Compound & Symmetry & System & Method & Result \\
\hline
orthorhombic In$_2$Te$_2$S & Imm2, No. 44 & - & HSE06 + spin-orbit coupling & intrinsic a-axis conductivity normalised by the relaxation time τ at 900 K 0.00013 ×10¹⁸ per Ω m s; intrinsic electrical conductivity in the b direction divided by the relaxation time at 900 K 0.00020 ×10¹⁸ per Ω m s; undoped electrical conductivity over relaxation time along the c axis at 900 K 0.00011 ×10¹⁸ per Ω m s \\
gamma-Li$_3$PS$_4$ & - & temp. 600 K & r²SCAN & lattice thermal conductivity along the a axis 2.1 W/(m K); b-axis lattice thermal conductivity 1.8 W/(m K); c-axis lattice thermal conductivity 2.5 W/(m K) \\